{"compound": "AgNi2Pt3", "space_group": "P4/mmm", "method": "r²SCAN", "total spin moment [μB per formula unit]": 2.85}
{"compound": "U4BaO10", "space_group": "I4/mmm", "method": "r²SCAN+U", "magnetic moment per formula unit [μB]": 6.0}
{"compound": "CoCaP4O12", "space_group": "C2/c", "method": "r²SCAN+U", "net magnetic moment [μB per formula unit]": 0.00}
{"compound": "Ta2W3N6", "space_group": "P63/mcm", "method": "r²SCAN", "magnetic moment per formula unit [μB]": 0.00}
{"compound": "In2CuMg", "space_group": "Cmcm", "method": "r²SCAN+rVV10", "magnetic moment [μB/formula unit]": 0.00}
{"compound": "Li2WO4", "space_group": "Fd-3m", "method": "r²SCANh", "total magnetic moment [μB per formula unit]": 0.00}
{"compound": "GeSbS", "space_group": "P2221", "method": "r²SCAN+rVV10", "net magnetic moment [μB/formula unit]": 0.00}
{"compound": "Sn3CuNb5", "space_group": "P63/mcm", "method": "r²SCAN", "magnetic moment [μB/formula unit]": 0.00}
{"compound": "RhNiMg2As2", "space_group": "Pmn21", "method": "r²SCAN", "magnetic moment [μB per formula unit]": 0.00}
{"compound": "RbNbP2O8", "space_group": "C2/m", "method": "HSE06", "magnetic moment [μB per formula unit]": 0.00}
{"compound": "GeO2", "space_group": "C2/m", "method": "HSE06", "net magnetic moment [μB/formula unit]": 0.00}
{"compound": "NiPd2Co2", "space_group": "R3m", "method": "revTPSS", "remark": "another spin order may be lower", "total spin moment [μB per formula unit]": 4.65}